{"formula": "CoBr2·6H2O", "sg": "C2/m", "xc": "HSE06", "maximum magnitude of the atomic-sphere moment μ(Co) [μ_B]": 2.62}
{"formula": "KNiS3Ti", "sg": "P21/m", "xc": "r2SCAN shifted to the HSE06 gap", "calculated absorption onset relative to the band gap [eV]": 0.09, "lowest photon energy with direct absorption coefficient α_dir ≥ 10 μm⁻¹ [eV]": 1.40, "direct contribution to the absorption coefficient at 589 nm [per μm]": 19, "maximum theoretical PV efficiency for a 0.5-micrometer-thick absorber (direct absorption only) [%]": 29.6}
{"formula": "AlMg30NiO32", "sg": "P4/mmm", "xc": "r2SCAN+U", "m_e* [m₀]": 0.38}
{"formula": "As2MnRuSr", "sg": "I-4m2", "case": "(001) facet, outermost layer half a layer of Sr, subsurface As", "xc": "r2SCAN", "local magnetic moment of the topmost Mn atoms [μ_B]": 3.43}
{"formula": "Hf3Ni4Si4", "sg": "Immm", "xc": "r2SCAN", "DOS at E_F with SOC [per eV per atom]": 0.22, "E_coh (SOC) [eV/atom]": 5.87}
{"formula": "DyInZn", "sg": "P63/mmc", "xc": "r2SCAN", "Zn–In nearest-neighbor distance [Å]": 2.66, "Dy–Zn nearest-neighbor distance [Å]": 3.23}
{"formula": "Cu2CdSiSe2Te2", "sg": "Fmm2", "xc": "r2SCAN", "average volume per atom [A^3/atom]": 25.1}
{"formula": "epsilon-dititanium nitride", "sg": "P42/mnm", "case": "dilute Cu solute", "xc": "r2SCAN", "remark": "it replaces N; with a chemical potential of -4.37 eV for the replaced atom", "solution energy relative to the elemental solute [eV]": 2.76}